First-principles data

[OFR2] Sr4Pb4S4Te3Se in R3m (remark: doubtful: it includes the strain energy of another functional's geometry): mixing energy relative to SrPbSSe and SrPbSTe in the R3m structure = 8.813 meV/atom